DFT results

compound & space group & functional & result \\
\hline
BiI3 & P-31m, no. 162 & PBE+D3(BJ) & cell volume V 338.3 Å³; number of atoms in the cell 8 \\
KZnAs & P4/nmm, no. 129 & r2SCAN & volume of the conventional unit cell (6 atoms) 145.1 Å³; volume per atom 24.19 Å³ \\
HfTi2Zn3 & P4/mmm, no. 123 & vdW-DF3-opt2 & volume of the conventional unit cell (Z = 1) 94.77 Å³ \\
Pb2ZrTiO6 & P4/mmm, no. 123 & LDA & unit cell volume 129.0 Å³; number of atoms in the cell 10 \\